Calculated properties

When Hf₂ZrCN₂ in P4/nmm, tetragonal is calculated with r2SCAN meta-GGA, the magnetic moment is 0.00 μB per formula unit.
We ran r2SCAN meta-GGA on YMg2Cr3S8 in R-3m and found that its total spin moment is 0.00 μB per formula unit.
When MoTcBr₇ in P2₁/m, monoclinic is calculated with r2SCAN+rVV10, the total magnetic moment per formula unit is 0.00 μB.
When CsMn₂Ta₃O₁₀ in P4/mmm, tetragonal is calculated with PBE+U (remark: another spin order may be lower), the magnetic moment is 10.00 μB per formula unit.
When Na2HgSiO4 in Pc is calculated with r2SCAN meta-GGA, the total spin moment per formula unit is 0.00 μB.
When TiV₃Ga₂C₂ in P3m1, trigonal is calculated with r2SCAN meta-GGA, the total magnetic moment is 0.00 μB/formula unit.
When RhCo in R3̄m, rhombohedral is calculated with rSCAN (remark: another spin order may be lower), the magnetic moment per formula unit is 2.71 μB.
When RhTeBr in R3̄m, rhombohedral is calculated with vdW-DF-cx, the total spin moment per formula unit is 0.00 μB.
When TaPtGa in F4̄3m, cubic is calculated with r2SCAN meta-GGA, the magnetic moment is 0.00 μB/formula unit.
We ran r2SCAN+rVV10 on LaAuBi₂ in P4/nmm, tetragonal and found that its net magnetic moment is 0.00 μB per formula unit.
We ran r2SCAN meta-GGA on Nb₂Fe₉Ni₃P₇ in P6̄, hexagonal (remark: the magnetic order is undecided) and found that its net moment per formula unit is 7.05 μB.
We ran r2SCAN meta-GGA on NaFe(SeO₃)₂ in P3̄m1, trigonal and found that its net magnetic moment is 0.00 μB/formula unit.
When Cs₂CuAsSe₄ in I4̄, tetragonal is calculated with HSE06 hybrid DFT, the total magnetic moment is 0.00 μB per formula unit.
When Co₃Ag in Pmmn, orthorhombic is calculated with HSE12 (remark: another spin order may be lower), the total magnetic moment per formula unit is 6.15 μB.
We ran DFT (PBE) on U₄Pd₇Ga₆ in Im3̄m, cubic and found that its total magnetic moment per formula unit is 0.00 μB.
When RbLiCaTe₂ in I4̄m2, tetragonal is calculated with r2SCAN meta-GGA, the magnetic moment is 0.00 μB/formula unit.
When Ru2FeGa in Fm-3m is calculated with r2SCAN meta-GGA, the net moment per formula unit is 0.00 μB.
When SrCr₄N₄ in I4/m, tetragonal is calculated with r2SCAN meta-GGA, the net magnetic moment is 0.00 μB per formula unit.
We ran r2SCAN meta-GGA on Fe2Co2NiPt3 in Fmmm (remark: another spin order may be lower) and found that its total spin moment is 12.04 μB per formula unit.
We ran r2SCAN+rVV10 on RaEuCl₄ in P4/mmm, tetragonal and found that its magnetic moment per formula unit is 7.00 μB.
When Fe₂PtPd in Pmmm, orthorhombic is calculated with vdW-DF (remark: another spin order may be lower), the net magnetic moment per formula unit is 6.50 μB.
We ran HSEsol on tetragonal KO2 in I4/mmm (remark: in its own antiferromagnetic order) and found that its total magnetic moment per formula unit is 0.00 μB.
We ran r2SCAN meta-GGA on Mg₃CdS₄ in Pmn2₁, orthorhombic and found that its magnetic moment per formula unit is 0.00 μB.
We ran r2SCAN+rVV10 on Rb₆OTe₂ in P3̄m1, trigonal and found that its total magnetic moment is 0.00 μB/formula unit.